tetragonal zircon bismuth vanadium tetraoxide (I4_1/amd) by PBEsol -> volume of the unit cell (24 atoms) 341.8 Å³
rock salt thallium monobromide by MACE-MPA-0 (machine-learned potential) -> volume of the unit cell 310.4 Å³, number of formula units Z 4, volume per atom 38.81 Å³
Hg2Zn3S3Te2 (Cm) by vdW-DF2 -> volume of the unit cell 572.6 Å³, number of formula units Z 2
AuTi (P4/mmm) by N12 -> volume of the unit cell 32.74 Å³, number of formula units Z 1
NbMoHfC (P-6m2) by PBE -> volume of the unit cell (8 atoms) 125.2 Å³
Al3CuNb12 (Pmmm) by r²SCAN -> volume of the unit cell 275.4 Å³, number of formula units Z 1
In2Zn3F8 (R-3m) by r²SCAN -> volume of the unit cell (hexagonal axes) 693.0 Å³, number of formula units Z 3
Al2GaN3 (Imm2) by BEEF-vdW -> volume of the unit cell (12 atoms) 132.7 Å³
IrCoMnSi (F-43m) by r²SCAN -> volume of the unit cell (16 atoms) 203.2 Å³
K2Ba4Zn5Sn29 (R3m) by r²SCAN+rVV10 -> volume of the unit cell (hexagonal axes) 3898 Å³, number of formula units Z 3
PtTi3Se8 (P-3m1) by rVV10 -> volume of the unit cell (12 atoms) 271.2 Å³, volume per atom 22.60 Å³
PtFeSb (F-43m) by PBE -> volume of the unit cell 236.6 Å³, number of atoms in the cell 12
In5P4As (I-4m2) by PBE+D4 -> volume of the unit cell 527.5 Å³, number of atoms in the cell 20
PtRu (Pmn2_1) by PBEsol -> volume of the unit cell 113.6 Å³, number of atoms in the cell 8
AlSc3O6 (R3) by PBE -> volume of the unit cell (hexagonal axes) 332.1 Å³, number of formula units Z 3
MgLi6Na6 (P6/mmm) by r²SCAN -> volume of the unit cell (13 atoms) 373.0 Å³, volume per atom 28.69 Å³